Calculated properties

RbZn(HSeO₃)₂Br in P2/c, monoclinic was studied in HSE06, where its computed direct band gap equals 5.67 eV and its computed E_g (with SOC) equals 5.53 eV. Within r²SCAN, yttrium gallium garnet (YGG) is found to have a zz component of the Y electric-field-gradient tensor in its principal axis system of -4.21 ×10²¹ V/m², an asymmetry parameter of the electric field gradient at Y of 0.94, a zz component of the O electric-field-gradient tensor in its principal axis system of 5.89 ×10²¹ V/m², an asymmetry parameter of the electric field gradient at O of 0.64, a magnitude of e²qQ/h at the O site of 3.64 MHz and a highest nuclear quadrupole resonance frequency of oxygen of 1.02 MHz. Within WC, RbNaCdTe2 in I-4m2 is found to have a mean atomic volume of 33.9 Å3/atom. Within MACE-MPA-0 (machine-learned potential), Fe₆Mn₅Ni in Immm, orthorhombic (remark: without LO-TO splitting) is found to have a top zone-centre optical mode of 223 cm⁻¹. Within r2SCAN + SOC, FePd₈Au₂ in C2/m, monoclinic is found to have an orbital moment μ_L of Au for b-axis magnetisation of 0.018 μB. Within r2SCAN+rVV10, non-crystalline (TiO₂)₀.₇₇₉(Ta₂O₅)₀.₁₆₃(PbO)₀.₀₅₈ (remark: a learned potential made the glass) is found to have a dielectric constant (electronic part) of 5.22 and a relative permittivity ε_r (static) of 31.0. Vanadium replacing niobium in sulvanite Cu₃NbTe₄ was studied in r2SCAN+rVV10 with HSE06 band edges, where its (0/1−) defect level above the top of the valence band equals 1.32 eV and its (0/1−) defect level below the bottom of the conduction band equals 0.20 eV. Within r²SCAN, Y₅Rh₃ in P-1, triclinic is found to have a computed VBM–CBM gap of 0.00 eV. Within AM05, the Ag_Rh defect in ScRhPtSn in I-4m2, tetragonal (1 out of 8) is found to have a DOS near E_F (about ±0.4 eV) of 0.537 states/eV per atom. Within r2SCAN+rVV10, the stannite Cu₂CdSnTe₄(001)/stannite Cu₂CdGeTe₄(001) interface is found to have a work of separation of 0.868 J m-2, a shortest interfacial contact distance of 2.56 Å and an interface dipole Δ of 0.0118 eV. Cu₄S₃Se in P-4m2, tetragonal was studied in MACE-MPA-0 (machine-learned potential), where its lowest zone-centre optic mode frequency (negative when imaginary) equals 68.80 cm⁻¹. Within HSE06, Sn3Pb2Si3 in P3m1 is found to have a computed VBM–CBM gap of 0.00 eV. Mg₂TaMoO₆ in P2₁/m, monoclinic was studied in r2SCAN+U, where its elastic stiffness constant C11 equals 299 GPa, its elastic stiffness constant C12 equals 98.5 GPa, its elastic stiffness constant C13 equals 140 GPa, its elastic stiffness constant C22 equals 329 GPa, its elastic stiffness constant C23 equals 108 GPa and its elastic stiffness constant C33 equals 337 GPa. Within r²SCAN, Ta₂Ir₅Si in Cmc2₁, orthorhombic is found to have a net magnetization of 0.00 μB per atom. Within r2SCAN+rVV10, TaOBr2Cl in C2/m is found to have an E above hull of 2 meV per atom, a cohesive energy of the solid of 4.89 eV atom⁻¹, a calculated density of 5.27 g/cm³ and a formation energy with SOC of -1.790 eV atom⁻¹. Ag₃Rh(PO₄)₂ in C2/m, monoclinic was studied in r2SCAN + SOC, where its relaxation-time-normalized electrical conductivity of the undoped crystal at 900 K equals 0.00053 ×10¹⁸ per Ω m s.